Computed values

When Li6Hf2ZrN6 in #162 is calculated with DFT-r2SCAN, the field gradient Vzz (N) is 0.38 ×10²¹ V/m², the field gradient's asymmetry (N) is 0.59, the quadrupole coupling size (N) is 0.190 MHz and the highest NQR line (N) is 0.171 MHz.
We ran DFT-r2SCAN on FePd5Pt6 in #71 and found that its field gradient Vzz (Fe) is -0.93 ×10²¹ V/m² and its field gradient's asymmetry (Fe) is 0.35.
We ran DFT-r2SCAN on Hf3CoPd2Zn3 in #189 and found that its field gradient Vzz (Zn) is 1.18 ×10²¹ V/m², its field gradient's asymmetry (Zn) is 0.49, its quadrupole coupling size (Zn) is 3.48 MHz and its highest NQR line (Zn) is 1.00 MHz.
When Ba4LaRu3O12 in #12 is calculated with DFT-r2SCAN, the field gradient Vzz (La) is -7.66 ×10²¹ V/m², the field gradient's asymmetry (La) is 0.29, the quadrupole coupling size (La) is 38.1 MHz and the highest NQR line (La) is 8.10 MHz.
When Co5RhO8 in R-3m is calculated with r²SCAN+U, the field gradient Vzz (Rh) is -0.154 ×10²¹ V/m² and the field gradient's asymmetry (Rh) is 0.00.
When LaRhIrSnP in P4/nmm is calculated with DFT-r2SCAN, the field gradient Vzz (Sn) is -12.7 ×10²¹ V/m², the field gradient's asymmetry (Sn) is 0.00, the field gradient Vzz (P) is -3.52 ×10²¹ V/m² and the field gradient's asymmetry (P) is 0.00.
We ran r²SCAN+rVV10 on C9H5ClN2O2 in #2 and found that its field gradient Vzz (Cl) is 35.3 ×10²¹ V/m², its field gradient's asymmetry (Cl) is 0.10, its quadrupole coupling size (Cl) is 69.8 MHz and its highest NQR line (Cl) is 35.0 MHz.
We ran DFT-r2SCAN on Ca3Cu4Ga2 in #12 and found that its field gradient Vzz (Ga) is 6.51 ×10²¹ V/m², its field gradient's asymmetry (Ga) is 0.30, its quadrupole coupling size (Ga) is 26.9 MHz and its highest NQR line (Ga) is 13.7 MHz.
We ran DFT-r2SCAN on Ti4BiSb in #107 and found that its field gradient Vzz (Bi) is 4.46 ×10²¹ V/m², its field gradient's asymmetry (Bi) is 0.00, its quadrupole coupling size (Bi) is 45.5 MHz, its highest NQR line (Bi) is 7.59 MHz, its field gradient Vzz (Sb) is -3.30 ×10²¹ V/m² and its field gradient's asymmetry (Sb) is 0.00.
When Ag3NbO4 in #31 is calculated with DFT-r2SCAN, the field gradient Vzz (Nb) is 2.39 ×10²¹ V/m², the field gradient's asymmetry (Nb) is 0.54, the quadrupole coupling size (Nb) is 18.5 MHz and the highest NQR line (Nb) is 3.01 MHz.
When TiPdPtZn in #119 is calculated with DFT-r2SCAN, the field gradient Vzz (Ti) is -0.21 ×10²¹ V/m², the field gradient's asymmetry (Ti) is 0.00, the quadrupole coupling size (Ti) is 1.27 MHz, the highest NQR line (Ti) is 0.273 MHz and the field gradient's asymmetry (Pd) is 0.00.
We ran DFT-r2SCAN on Cu3InS4 in Pmn21 and found that its field gradient Vzz (In) is -1.17 ×10²¹ V/m², its field gradient's asymmetry (In) is 0.01, its quadrupole coupling size (In) is 21.9 MHz and its highest NQR line (In) is 3.65 MHz.
When BaAg5Ga2 in #71 is calculated with DFT-r2SCAN, the field gradient Vzz (Ba) is -5.16 ×10²¹ V/m², the field gradient's asymmetry (Ba) is 0.85, the quadrupole coupling size (Ba) is 29.5 MHz, the highest NQR line (Ba) is 16.4 MHz, the field gradient Vzz (Ga) is -5.69 ×10²¹ V/m² and the field gradient's asymmetry (Ga) is 0.88.
When Ti3NbIn in #63 is calculated with DFT-r2SCAN, the field gradient Vzz (Nb) is 6.84 ×10²¹ V/m², the field gradient's asymmetry (Nb) is 0.26, the quadrupole coupling size (Nb) is 53.0 MHz, the highest NQR line (Nb) is 8.78 MHz, the field gradient Vzz (In) is -9.45 ×10²¹ V/m² and the field gradient's asymmetry (In) is 0.12.
When CuAu5Zn8 in #82 is calculated with DFT-r2SCAN, the field gradient Vzz (Cu) is -2.10 ×10²¹ V/m², the field gradient's asymmetry (Cu) is 0.00, the quadrupole coupling size (Cu) is 11.2 MHz and the highest NQR line (Cu) is 5.58 MHz.
When La2GaSi2 in #12 is calculated with DFT-r2SCAN, the field gradient Vzz (Ga) is -3.68 ×10²¹ V/m², the field gradient's asymmetry (Ga) is 0.67, the quadrupole coupling size (Ga) is 15.2 MHz and the highest NQR line (Ga) is 8.16 MHz.
We ran DFT-r2SCAN on TaRuP in #62 and found that its field gradient Vzz (Ta) is -13.7 ×10²¹ V/m², its field gradient's asymmetry (Ta) is 0.24, its quadrupole coupling size (Ta) is 1048 MHz, its highest NQR line (Ta) is 223 MHz, its field gradient Vzz (Ru) is -1.50 ×10²¹ V/m² and its field gradient's asymmetry (Ru) is 0.67.
We ran DFT-r2SCAN on Rh3As2 in #115 and found that its field gradient Vzz (As) is 9.02 ×10²¹ V/m², its field gradient's asymmetry (As) is 0.11, its quadrupole coupling size (As) is 67.8 MHz and its highest NQR line (As) is 34.0 MHz.
When Y3(BO3)S3 in #2 is calculated with DFT-r2SCAN, the field gradient Vzz (B) is 2.75 ×10²¹ V/m², the field gradient's asymmetry (B) is 0.03, the quadrupole coupling size (B) is 2.70 MHz and the highest NQR line (B) is 1.35 MHz.
We ran DFT-r2SCAN on Ca2MgCu3Sn4 in P-4m2 and found that its field gradient Vzz (Ca) is 1.41 ×10²¹ V/m², its field gradient's asymmetry (Ca) is 0.15, its quadrupole coupling size (Ca) is 1.39 MHz, its highest NQR line (Ca) is 0.297 MHz, its field gradient Vzz (Mg) is -0.55 ×10²¹ V/m² and its field gradient's asymmetry (Mg) is 0.00.
When La3YCu2 in #26 is calculated with DFT-r2SCAN, the field gradient Vzz (Y) is -2.67 ×10²¹ V/m² and the field gradient's asymmetry (Y) is 0.13.
When NbPt12Zn3 in #123 is calculated with DFT-r2SCAN, the field gradient Vzz (Nb) is -0.10 ×10²¹ V/m² and the field gradient's asymmetry (Nb) is 0.00.
When Tl2Mn2CrS6 in #12 is calculated with DFT-r2SCAN, the field gradient Vzz (Tl) is -12.5 ×10²¹ V/m², the field gradient's asymmetry (Tl) is 0.14, the field gradient Vzz (Mn) is 0.60 ×10²¹ V/m², the field gradient's asymmetry (Mn) is 0.45, the quadrupole coupling size (Mn) is 4.75 MHz and the highest NQR line (Mn) is 1.38 MHz.
We ran r²SCAN+rVV10 on C12H10Cl2N6O8 in #2 and found that its field gradient Vzz (Cl) is 0.63 ×10²¹ V/m², its field gradient's asymmetry (Cl) is 0.40, its quadrupole coupling size (Cl) is 1.24 MHz and its highest NQR line (Cl) is 0.635 MHz.